orthorhombic ZrNiZn4 (space group Pmma, No. 51)
functional: r2SCAN meta-GGA
colour CIELAB (L*): 77
colour CIELAB (a*): 0.00
colour CIELAB (b*): -2
colour CIELAB (C*): 2

orthorhombic CoNiAgIr (space group Pmm2, No. 25), +0.5% uniaxial strain along [010]
functional: r2SCAN meta-GGA
remark: without LO-TO splitting
highest zone-center phonon frequency: 241 cm-1

orthorhombic LaPt10Bi (space group Pmmm, No. 47)
functional: r2SCAN meta-GGA
reflectance (450 nm): 59 %
reflectance (550 nm): 61 %
reflectance (633 nm): 63 %
reflectance (650 nm): 64 %

monoclinic ZrTeS4 (space group C2/m, No. 12), two-dimensional structure, 2 layers
functional: DFT-LDA
surface electron affinity: 5.06 eV

tetragonal CuAlSiSe4 (space group I-4, No. 82)
functional: r2SCAN meta-GGA
static dielectric constant: 8.6

orthorhombic sodium tetrahydroxocuprate (Na2Cu(OH)4) (space group Pna2_1, No. 33)
functional: r2SCAN+U
Curie temperature: 12 K
mean field temperature: 21 K
Curie Weiss temperature: 21 K
magnon bandwidth: 21 meV
spin wave stiffness: 23 meV Å²
exchange stiffness: 0.09 pJ/m

trigonal SrPtWO6 (space group P312, No. 149)
functional: r2SCAN+D3(BJ)-ATM
lowest optical phonon at the zone centre (negative if imaginary): 94.47 cm⁻¹
mean electronic relative permittivity: 4.808
long-wavelength refractive index (mean over directions): 2.193
birefringence (extraordinary less ordinary index): -0.566

Lu3Sb2Se (space group Immm)
functional: Eliashberg theory (on r2SCAN's linear response, with PBEsol's spin-orbit correction)
Sommerfeld coefficient γ in r2SCAN, with any correction for spin-orbit coupling: 4.75 mJ/(mol K²)
superconducting temperature by anisotropic Eliashberg theory in r2SCAN, with any correction for spin-orbit coupling: 0.0 K
electron-phonon coupling λ: 0.26
superconducting temperature by isotropic Eliashberg theory in r2SCAN, with any correction for spin-orbit coupling: 0.0 K
product of λ and the phonons' mean square energy in r2SCAN, with any correction for spin-orbit coupling: 45 meV²
logarithmic mean energy of the phonons that couple: 11.4 meV

NiCu2Zn5 (space group I4/mmm)
functional: r2SCAN meta-GGA
states at the Fermi level: 0.30 per eV per atom

rhombohedral lithium hexafluoroniobate (LiNbF6) (space group R-3, No. 148), (2-1-16) surface plane, top layer a half-occupied layer of F, then F, 2 F, LiNb, a half-occupied layer of F and F
functional: r2SCAN meta-GGA
surface energy: 0.21 J/m2

TlAmMo2O8 (space group P4/nnc)
functional: HSE06 hybrid DFT
computed least direct gap: 3.17 eV

layered double perovskite La2CuSnO6
functional: r2SCAN meta-GGA
Neel temperature: 195 K
mean field temperature: 376 K
Curie Weiss temperature: -190 K
magnon bandwidth: 337 meV
fastest magnon speed: 130 km/s

KLi2F3 (space group I4/mmm)
functional: DFT (PBEsol)
mean electron effective mass: 0.62 m_e

tetragonal U6Mn (space group I4/mcm, No. 140)
functional: r2SCAN meta-GGA
states at the Fermi level per eV per atom of its element (U 6d): 0.33
states at the Fermi level per eV per atom of its element (U 5f): 1.65
states at the Fermi level per eV per atom of its element (Mn 3d): 0.66

triclinic SrAg2PdCl6 (space group P1, No. 1)
functional: r2SCAN+rVV10
energy above hull: 59 meV/atom
cohesive energy: 3.36 eV/atom
density: 4.37 g/cm³

Li2O (space group Fm-3m), interstitial Cu
functional: r2SCAN with HSE06 band edges
unpaired electrons (charge +2): 1
unpaired electrons (charge +1): 0.00
unpaired electrons (charge 0): 1
unpaired electrons (charge -1): 0.00

orthorhombic Sr2NiRhSn4 (space group Amm2, No. 38)
functional: r2SCAN meta-GGA
states at the Fermi level per eV per atom of its element (Sr 4d): 0.29
states at the Fermi level per eV per atom of its element (Ni 3d): 0.45
states at the Fermi level per eV per atom of its element (Rh 4d): 0.46
states at the Fermi level per eV per atom of its element (Sn 5s): 0.054
states at the Fermi level per eV per atom of its element (Sn 5p): 0.33

monoclinic K2Tl2OsO6 (space group C2/m, No. 12)
functional: HSE06 hybrid DFT
computed band gap: 0.90 eV

MnRh4CuGa2 (space group P4/mmm)
functional: r2SCAN meta-GGA
bulk modulus: 207 GPa

triclinic C26H26Br2CuN6O2S2 (space group P-1, No. 2)
functional: r2SCAN+rVV10 shifted to the HSE06 gap
refractive index at long wavelengths: 1.81
electronic permittivity: 3.28
refractive index at 589 nm: 1.86
birefringence at long wavelengths: 0.284
birefringence at 589 nm: 0.314
onset of direct absorption at 1 per μm: 3.59 eV

monoclinic CsAu2Sn2 (space group C2/m, No. 12)
functional: r2SCAN meta-GGA
net magnetic moment: 0.00 μB/atom

monoclinic Ba3ZnNi2O6 (space group C2, No. 5)
functional: HSE06 hybrid DFT
mean distance from Zn to its 4 nearest neighbours: 1.971 Å
mean distance from Ni to its 4 nearest neighbours: 1.964 Å

hexagonal Mg2Ag (space group P-62m, No. 189)
functional: r2SCAN meta-GGA
plasma frequency: 6.22 eV
rms Fermi velocity: 9.68 ×10⁵ m/s
resistivity times mean free path: 13.1 ×10⁻¹⁶ Ω m²
lowest plasma frequency: 5.56 eV
highest plasma frequency: 6.53 eV
resistivity times mean free path along best axis: 12.5 ×10⁻¹⁶ Ω m²

cubic MgZr3C (space group Pm-3m, No. 221)
functional: HSE06 hybrid DFT
density of states within about 0.2 eV of the Fermi level: 0.387 states/eV per atom

tetragonal WPt12Ga3 (space group P4/mmm, No. 123)
functional: r2SCAN meta-GGA
elastic constant (C11): 336 GPa
elastic constant (C12): 199 GPa
elastic constant (C13): 196 GPa
elastic constant (C33): 325 GPa
elastic constant (C44): 90.2 GPa
elastic constant (C66): 104 GPa

TlHF2 (space group R-3m), -1% uniaxial strain along [0001]
functional: HSE06+BSE
binding energy of the lowest direct exciton: 1.043 eV
energy of the lowest bright exciton: 4.456 eV
refractive index at 589 nm with excitons: 1.816

Mg3Ir3Si8 (space group F-43m)
functional: r2SCAN meta-GGA
vibrational free energy (50 K): 46 meV/atom
vibrational free energy (100 K): 44 meV/atom
vibrational free energy (200 K): 32 meV/atom
vibrational free energy (298 K): 10 meV/atom
vibrational free energy (600 K): -96 meV/atom
vibrational free energy (1000 K): -294 meV/atom

beta-MoSi2 (space group P6222), -1.2% biaxial strain in the (10-10) plane
functional: BEEF-vdW
lowest optical phonon at the zone centre (negative if imaginary): 193.1 cm⁻¹

tetragonal LaBi2Sb (space group P4/mmm, No. 123), Mössbauer signal from 121Sb nuclei
functional: r2SCAN+rVV10
isomer shift against InSb (Sb): -2.01 mm/s
quadrupole coupling (Sb): -15.64 mm/s
field gradient Vzz (Sb): 35.7 ×10²¹ V/m²
field gradient's asymmetry (Sb): 0.00

Ni3IrZn4 (space group Pmmm)
functional: r2SCAN meta-GGA
remark: metallic, and in good metals electrons carry most of the heat
bulk over shear modulus: 2.48
longitudinal sound speed: 5.13 km/s
transverse sound speed: 2.63 km/s
mean sound speed: 2.95 km/s
Debye temperature: 382 K
minimum lattice thermal conductivity: 1.1 W/(m K)

Ca3ZrSi2O9 (space group P21/c), La on Ca's site, site 4e at 0.12 0.17 0.09
functional: r2SCAN with HSE06 band edges
transition level above valence band (+1/0): 5.44 eV
transition level below conduction band (+1/0): 0.89 eV
transition level above valence band (0/-1): 5.70 eV
transition level below conduction band (0/-1): 0.63 eV
transition level above valence band (-1/-2): 6.13 eV
transition level below conduction band (-1/-2): 0.20 eV

Y3MgPd4 (space group P4/mmm)
functional: r2SCAN meta-GGA
elastic constant (C11): 144 GPa
elastic constant (C12): 68.8 GPa
elastic constant (C13): 70.8 GPa
elastic constant (C33): 139 GPa
elastic constant (C44): 27.7 GPa
elastic constant (C66): 34.5 GPa